Simulation summary

| crystal | space group | method | remark | result |
|---|---|---|---|---|
| Cs2CoPd2Se4 | Fmmm | r2SCAN+rVV10 | - | unit cell volume (Z = 4) 1004 Å³ |
| Ni3Sn-type Mg3Cd | - | r2SCANh | - | unit-cell volume 171.4 Å³; number of formula units Z 2; volume per atom 21.42 Å³ |
| YNi4Rh | F-43m | r2SCAN | - | cell volume 321.6 Å³; number of atoms in the cell 24 |
| Ru2CoAgAl6 | Amm2 | PET-OMAD-S (machine-learned potential) | - | conventional cell volume (Z = 2) 273.1 Å³ |
| Pb2SSe | R-3m | LDA | - | unit-cell volume (hexagonal axes) 316.1 Å³; number of atoms in the cell 12; volume per atom 26.34 Å³ |
| TaS5 | P2_1/m | r2SCAN+D4 | - | cell volume (Z = 2) 259.3 Å³ |
| Te3O5F2 | P2_1 | r2SCAN+rVV10 | - | cell volume 578.8 Å³; number of formula units Z 4 |
| Hf9Cd3CN2 | P-3m1 | SevenNet-0 (machine-learned potential) | - | unit cell volume 273.5 Å³; number of formula units Z 1 |
| Zr2Ir3Pt3B2 | P4mm | MACE-MPA-0 (machine-learned potential) | doubtful: it relaxed to a cell whose proportions differ from the given one's by over 8% | unit cell volume 150.3 Å³; number of atoms in the cell 10; volume per atom 15.03 Å³ |
| InGaP2 | R3m | HISS | - | unit cell volume (hexagonal axes, 24 atoms) 541.6 Å³ |
| tetragonal ZrOS | P4/nmm | r2SCAN | - | volume of the conventional unit cell (Z = 2) 82.68 Å³ |
| Y4Co2Zn3 | P2/m | r2SCAN | - | unit cell volume (Z = 1) 185.9 Å³; volume per atom 20.66 Å³ |
| SbBP2 | R3m | PBE | - | cell volume V (hexagonal axes, 12 atoms) 232.9 Å³ |
| zinc-blende GaP | F-43m | PBE | - | volume of the conventional unit cell 166.9 Å³; number of formula units Z 4 |
| Ca2Ru4Ge2AsP | Amm2 | PBEsol | - | cell volume V 342.8 Å³; number of formula units Z 2 |
| NaBa3CoVO8 | P3m1 | r2SCAN | - | cell volume V 221.2 Å³; number of formula units Z 1 |
| MnRu3Si4 | P2_1 | r2SCAN | - | volume of the unit cell (16 atoms) 206.1 Å³ |
| TlHBr2 | I4/mcm | HSE06 | - | cell volume V (16 atoms) 471.6 Å³ |
| Rb2Ag2F9 | Cm | r2SCAN | - | unit-cell volume (Z = 2) 468.0 Å³ |
| Pt3IrAl4 | R3 | PBEsol | - | cell volume (hexagonal axes) 343.7 Å³; number of formula units Z 3 |
| ZrTi7Si8 | Pmmm | LDA | - | conventional cell volume 228.0 Å³; number of formula units Z 1 |
| NbIrCo | P6_3/mmc | HSE12 | - | cell volume V 81.04 Å³; number of atoms in the cell 6; volume per atom 13.51 Å³ |
| Ag2PbO2 | C2/c | SevenNet-0 (machine-learned potential) | - | unit-cell volume 380.7 Å³; number of atoms in the cell 20 |
| FeIr4 | I4/m | PBEsol | not the ground state | unit cell volume 135.1 Å³; number of formula units Z 2 |